Calculated properties

With PBEsol+DMFT, we obtain for Cr4CP3 [C2] (at 4 GPa) an electronic specific-heat coefficient γ of 15.864 mJ/(mol K²).

Calculations on MgMoPt6 intermetallic [P4/mmm] with PBEsol+DMFT yield an electronic specific-heat coefficient γ of 15.720 mJ/(mol K²).

Calculations on Co2PdPtNi8 intermetallic [C2/m] with PBEsol+DMFT yield an electronic specific-heat coefficient γ of 266.4 mJ/(mol K²).

Calculations on VCrIrSi [F-43m] with PBEsol+DMFT yield an electronic specific-heat coefficient γ of 5.296 mJ/(mol K²).

With PBEsol+DMFT, we obtain for Ti2Au intermetallic [I4/mmm] an electronic specific-heat coefficient γ of 3.318 mJ/(mol K²).

With PBEsol+DMFT, we obtain for CoTiGeSi [Pmn21] an electronic specific-heat coefficient γ of 6.128 mJ/(mol K²).

Calculations on PtCo2RuAl4 intermetallic [I4/mmm] with PBEsol+DMFT yield an electronic specific-heat coefficient γ of 8.120 mJ/(mol K²).

With PBEsol+DMFT, we obtain for MoCo2 intermetallic [Immm] an electronic specific-heat coefficient γ of 21.219 mJ/(mol K²).